According to HSE06 with spin–orbit coupling, valence-band holes in AgLaBaSeS2 (Cmcm, no. 63) has a max. power factor/τ (Seebeck magnitude ≥ 100 μV/K, T = 300 K) of 6.5 ×10¹⁰ W/(m K² s).
At the r2SCAN with spin–orbit coupling level, valence-band holes in Cd2MgSe3 (Imm2, no. 44) shows a largest ratio of power factor to scattering time at 300 K of 8.5 ×10¹⁰ W/(m K² s), a largest ratio of power factor to scattering time at 600 K of 27 ×10¹⁰ W/(m K² s) and a largest ratio of power factor to scattering time at 900 K of 50 ×10¹⁰ W/(m K² s).
According to r2SCAN with spin–orbit coupling, holes in CoSbP (P21/c) (remark: The undoped crystal's own electrons and holes change the coefficient by 10 μV/K or more up to 10¹⁸ per cm³ at 300 K, up to 10¹⁹ at 600 K and up to 10²⁰ at 900 K, and the second set's often at heavier doping and lower temperature too. Those values hang on the gap, and on giving electrons and holes the same relaxation time. r2SCAN usually makes a gap too narrow. HSE06 gives these bands a gap of 0.28 eV) has a max. power factor/τ (Seebeck magnitude ≥ 100 μV/K, T = 600 K) of 24 ×10¹⁰ W/(m K² s).
At the r2SCAN+U with spin–orbit coupling level, valence-band holes in TiGeO3 (I4/m, no. 87) shows a largest ratio of power factor to scattering time at 300 K of 6.6 ×10¹⁰ W/(m K² s) and a largest ratio of power factor to scattering time at 600 K of 18 ×10¹⁰ W/(m K² s).
At the HSE06 with spin–orbit coupling level, valence-band holes in Ag3GeF7 (Cm, no. 8) (remark: The holes are so heavy that they may hop rather than move in bands, which the calculation assumes) shows a largest ratio of power factor to scattering time at 300 K of 13 ×10¹⁰ W/(m K² s), a largest ratio of power factor to scattering time at 600 K of 15 ×10¹⁰ W/(m K² s) and a largest ratio of power factor to scattering time at 900 K of 14 ×10¹⁰ W/(m K² s).
According to HSE06 with spin–orbit coupling, free carriers (electrons) in ordered Sr3Sb0.5P1.5 (P21/m, no. 11) has a largest ratio of power factor to scattering time at 300 K of 6.7 ×10¹⁰ W/(m K² s), a largest ratio of power factor to scattering time at 600 K of 13 ×10¹⁰ W/(m K² s) and a largest ratio of power factor to scattering time at 900 K of 17 ×10¹⁰ W/(m K² s).
At the HSE06 with spin–orbit coupling level, holes in SrPdPt2O6 (Cmmm) shows a largest ratio of power factor to scattering time at 300 K of 22 ×10¹⁰ W/(m K² s), a largest ratio of power factor to scattering time at 600 K of 39 ×10¹⁰ W/(m K² s) and a largest ratio of power factor to scattering time at 900 K of 50 ×10¹⁰ W/(m K² s).
According to HSE06 with spin–orbit coupling, free carriers (electrons) in CuK2As (Cmcm, no. 63) has a largest ratio of power factor to scattering time at 300 K of 4.7 ×10¹⁰ W/(m K² s), a largest ratio of power factor to scattering time at 600 K of 17 ×10¹⁰ W/(m K² s) and a largest ratio of power factor to scattering time at 900 K of 33 ×10¹⁰ W/(m K² s).
According to r2SCAN with spin–orbit coupling, electrons in GeSeS (Pmm2) (remark: The undoped crystal's own electrons and holes change the coefficient by 10 μV/K or more up to 10¹⁹ per cm³ at 600 K and up to 10¹⁹ at 900 K, and the second set's often at heavier doping and lower temperature too. Those values hang on the gap, and on giving electrons and holes the same relaxation time. r2SCAN usually makes a gap too narrow. HSE06 gives these bands a gap of 0.92 eV) has a max. power factor/τ (Seebeck magnitude ≥ 100 μV/K, T = 300 K) of 4.5 ×10¹⁰ W/(m K² s), a max. power factor/τ (Seebeck magnitude ≥ 100 μV/K, T = 600 K) of 24 ×10¹⁰ W/(m K² s) and a max. power factor/τ (Seebeck magnitude ≥ 100 μV/K, T = 900 K) of 49 ×10¹⁰ W/(m K² s).
According to r2SCAN with spin–orbit coupling, valence-band holes in GeS2O8 (C2/c, no. 15) (remark: The holes are so heavy that they may hop rather than move in bands, which the calculation assumes) has a largest ratio of power factor to scattering time at 300 K of 7.6 ×10¹⁰ W/(m K² s), a largest ratio of power factor to scattering time at 600 K of 8.9 ×10¹⁰ W/(m K² s) and a largest ratio of power factor to scattering time at 900 K of 9.0 ×10¹⁰ W/(m K² s).
According to r2SCAN with spin–orbit coupling, free carriers (electrons) in C6H4CuN5 (P-1, no. 2) (remark: The electrons are so heavy that they may hop rather than move in bands, which the calculation assumes) has a largest ratio of power factor to scattering time at 300 K of 5.5 ×10¹⁰ W/(m K² s), a largest ratio of power factor to scattering time at 600 K of 5.8 ×10¹⁰ W/(m K² s) and a largest ratio of power factor to scattering time at 900 K of 6.3 ×10¹⁰ W/(m K² s).
At the r2SCAN with spin–orbit coupling level, electrons in La4O4Se3 (Amm2) shows a largest ratio of power factor to scattering time at 300 K of 17 ×10¹⁰ W/(m K² s), a largest ratio of power factor to scattering time at 600 K of 48 ×10¹⁰ W/(m K² s) and a largest ratio of power factor to scattering time at 900 K of 74 ×10¹⁰ W/(m K² s).
According to r2SCAN with spin–orbit coupling, free carriers (electrons) in InCaF5 (C2/c, no. 15) has a largest ratio of power factor to scattering time at 300 K of 3.3 ×10¹⁰ W/(m K² s), a largest ratio of power factor to scattering time at 600 K of 9.1 ×10¹⁰ W/(m K² s) and a largest ratio of power factor to scattering time at 900 K of 16 ×10¹⁰ W/(m K² s).
At the HSE06 with spin–orbit coupling level, free carriers (electrons) in SnMgCu2S4 (I-42m, no. 121) shows a max. power factor/τ (Seebeck magnitude ≥ 100 μV/K, T = 600 K) of 4.9 ×10¹⁰ W/(m K² s) and a max. power factor/τ (Seebeck magnitude ≥ 100 μV/K, T = 900 K) of 9.6 ×10¹⁰ W/(m K² s).
At the HSE06 with spin–orbit coupling level, holes in SrTe2 (I4/mcm) shows a largest ratio of power factor to scattering time at 300 K of 3.5 ×10¹⁰ W/(m K² s), a largest ratio of power factor to scattering time at 600 K of 9.8 ×10¹⁰ W/(m K² s) and a largest ratio of power factor to scattering time at 900 K of 18 ×10¹⁰ W/(m K² s).
At the HSE06 with spin–orbit coupling level, free carriers (electrons) in ordered Cs0.5Li0.5NH2SO3 (P-1, no. 2) shows a largest ratio of power factor to scattering time at 300 K of 3.0 ×10¹⁰ W/(m K² s), a largest ratio of power factor to scattering time at 600 K of 8.4 ×10¹⁰ W/(m K² s) and a largest ratio of power factor to scattering time at 900 K of 15 ×10¹⁰ W/(m K² s).
According to HSE06 with spin–orbit coupling, electrons in Ta9VO25 (I-4) has a largest ratio of power factor to scattering time at 300 K of 5.2 ×10¹⁰ W/(m K² s), a largest ratio of power factor to scattering time at 600 K of 7.5 ×10¹⁰ W/(m K² s) and a largest ratio of power factor to scattering time at 900 K of 9.8 ×10¹⁰ W/(m K² s).
According to r2SCAN with spin–orbit coupling, free carriers (electrons) in GeAs2 (Pbam, no. 55) (remark: The undoped crystal's own electrons and holes change the coefficient by 10 μV/K or more up to 10¹⁸ per cm³ at 900 K, and the second set's often at heavier doping and lower temperature too. Those values hang on the gap, and on giving electrons and holes the same relaxation time. r2SCAN usually makes a gap too narrow. HSE06 gives these bands a gap of 1.24 eV) has a largest ratio of power factor to scattering time at 300 K of 15 ×10¹⁰ W/(m K² s), a largest ratio of power factor to scattering time at 600 K of 42 ×10¹⁰ W/(m K² s) and a largest ratio of power factor to scattering time at 900 K of 70 ×10¹⁰ W/(m K² s).
At the HSE06 with spin–orbit coupling level, valence-band holes in Ag3PO4 (C2/c, no. 15) shows a largest ratio of power factor to scattering time at 300 K of 11 ×10¹⁰ W/(m K² s), a largest ratio of power factor to scattering time at 600 K of 21 ×10¹⁰ W/(m K² s) and a largest ratio of power factor to scattering time at 900 K of 25 ×10¹⁰ W/(m K² s).
According to HSE06 with spin–orbit coupling, free carriers (electrons) in ordered HgSn0.5Si0.5P2 (I-4, no. 82) has a max. power factor/τ (Seebeck magnitude ≥ 100 μV/K, T = 300 K) of 1.1 ×10¹⁰ W/(m K² s) and a max. power factor/τ (Seebeck magnitude ≥ 100 μV/K, T = 600 K) of 3.7 ×10¹⁰ W/(m K² s).
According to HSE06 with spin–orbit coupling, free carriers (electrons) in Sc2Se3O9 (P63/m, no. 176) has a largest ratio of power factor to scattering time at 300 K of 5.2 ×10¹⁰ W/(m K² s), a largest ratio of power factor to scattering time at 600 K of 12 ×10¹⁰ W/(m K² s) and a largest ratio of power factor to scattering time at 900 K of 15 ×10¹⁰ W/(m K² s).
At the r2SCAN with spin–orbit coupling level, electrons in Sr2ZnAsN (P21/m) (remark: The undoped crystal's own electrons and holes change the coefficient by 10 μV/K or more up to 10¹⁸ per cm³ at 900 K, and the second set's often at heavier doping and lower temperature too. Those values hang on the gap, and on giving electrons and holes the same relaxation time. r2SCAN usually makes a gap too narrow) shows a largest ratio of power factor to scattering time at 300 K of 15 ×10¹⁰ W/(m K² s), a largest ratio of power factor to scattering time at 600 K of 32 ×10¹⁰ W/(m K² s) and a largest ratio of power factor to scattering time at 900 K of 46 ×10¹⁰ W/(m K² s).
According to HSE06 with spin–orbit coupling, electrons in Ga2SbS4 (P4/nnc) has a largest ratio of power factor to scattering time at 300 K of 7.2 ×10¹⁰ W/(m K² s), a largest ratio of power factor to scattering time at 600 K of 8.9 ×10¹⁰ W/(m K² s) and a largest ratio of power factor to scattering time at 900 K of 8.6 ×10¹⁰ W/(m K² s).
According to HSE06 with spin–orbit coupling, valence-band holes in Y2VO8As (I-4m2, no. 119) has a largest ratio of power factor to scattering time at 300 K of 14 ×10¹⁰ W/(m K² s), a largest ratio of power factor to scattering time at 600 K of 40 ×10¹⁰ W/(m K² s) and a largest ratio of power factor to scattering time at 900 K of 53 ×10¹⁰ W/(m K² s).